Simulation summary

Calculations on SnHfSO in P3m1 with DFT-PBEsol yield a unit cell volume of 71.88 Å³ and a number of formula units Z of 1.
Calculations on Ti$_3$LiO$_6$ in Cm with DFT-r2SCAN yield a unit cell volume of 205.8 Å³ and a number of atoms in the cell of 20.
Calculations on MgLi$_2$Si in F-43m with DFT-r2SCAN yield a unit cell volume (16 atoms) of 257.3 Å³.
Calculations on PtCdCl$_6$ in R-3 with r²SCAN+rVV10 yield a unit cell volume (hexagonal axes, Z = 3) of 540.2 Å³.
Calculations on SnLi$_2$Rb$_2$O$_4$ in P-1 with DFT-HSE06 yield a unit cell volume (Z = 2) of 298.3 Å³.
With DFT-r2SCAN, we obtain for ZrTiSi4 in F222 a unit cell volume (24 atoms) of 368.7 Å³.
With DFT-PBEsol, we obtain for CoNiB2 in Amm2 a unit cell volume of 61.63 Å³, a number of atoms in the cell of 8 and a volume per atom of 7.704 Å³.
With r²SCAN+D3(BJ), we obtain for AuAgK$_2$O$_2$ in C2/m a unit cell volume (Z = 2) of 294.2 Å³.
Calculations on In$_3$IrMgCe in Cmcm with DFT-r2SCAN yield a unit cell volume of 563.0 Å³ and a number of atoms in the cell of 24.
With DFT-r2SCAN, we obtain for Rh$_4$FeCa$_2$B$_4$ in Fmmm a unit cell volume of 583.0 Å³ and a number of atoms in the cell of 44.
With PET-OMat-S (machine-learned potential), we obtain for PtRh$_3$ in P4/mmm a unit cell volume of 57.71 Å³ and a number of atoms in the cell of 4.
Calculations on PdPtYLa in Amm2 with r²SCAN+SOC yield a unit cell volume of 189.7 Å³ and a number of atoms in the cell of 8.